First-principles data

When rhombohedral NaSr3Be3B3O9F4 (space group R3m) is calculated with DFT-r2SCAN, the unit cell volume (hexagonal axes) is 800.4 Å³ and the number of formula units Z is 3.
We ran DFT (LDA) on trigonal Ga6AsP2Sb3 (space group P31m) and found that its conventional cell volume is 291.2 Å³ and its number of atoms in the cell is 12.
When monoclinic TiBa2OF6 (space group Cc) is calculated with r²SCAN+U+rVV10, the volume of the conventional unit cell (Z = 4) is 663.2 Å³.
We ran MACE-MPA-0 (machine-learned potential) on HfNbTi2O8 (space group Pm) and found that its volume of the unit cell (12 atoms) is 140.4 Å³.
We ran DFT (LDA) on galena (PbS) and found that its cell volume is 199.2 Å³ and its number of atoms in the cell is 8.
When RhCuAl (space group Fmmm) is calculated with MACE-MPA-0 (machine-learned potential), the cell volume V (Z = 8) is 335.6 Å³ and the volume per atom is 13.98 Å³.
We ran DFT-PBE on orthorhombic Al9WTaTi (space group Fmm2) and found that its unit-cell volume is 748.3 Å³, its number of formula units Z is 4 and its volume per atom is 15.59 Å³.
We ran revTPSS on BaCd (space group Pm-3m) and found that its unit cell volume is 73.42 Å³ and its number of atoms in the cell is 2.
When rhombohedral Hg3Mg2SeTe4 (space group R3m) is calculated with DFT-PBEsol, the conventional cell volume (hexagonal axes) is 986.6 Å³ and the number of formula units Z is 3.
When tetragonal ZnIr2Ta2 (space group P4/mbm) is calculated with DFT-PBEsol, the volume of the unit cell is 164.8 Å³ and the number of atoms in the cell is 10.
When orthorhombic Al5As3S3 (space group Pmm2) is calculated with r²SCAN+rVV10, the cell volume (Z = 1) is 248.4 Å³.
When cubic HfSiO4 (space group F-43m) is calculated with MACE-MPA-0 (machine-learned potential), the unit cell volume is 561.5 Å³ and the number of atoms in the cell is 24.
When NaYPd2Sb2 (space group P63/mmc) is calculated with DFT-PBEsol, the volume of the unit cell is 247.0 Å³ and the number of atoms in the cell is 12.
We ran DFT-HSE06 on trigonal HfBaAs2O8 (space group P-3) and found that its volume of the unit cell (Z = 1) is 191.4 Å³.
We ran DFT-r2SCAN on triclinic AuCuF5 (space group P-1) and found that its cell volume is 95.76 Å³ and its number of atoms in the cell is 7.
We ran r²SCAN+rVV10 on tetragonal Cd4Ag2PdRh (space group P4mm) and found that its unit cell volume is 138.7 Å³ and its number of formula units Z is 1.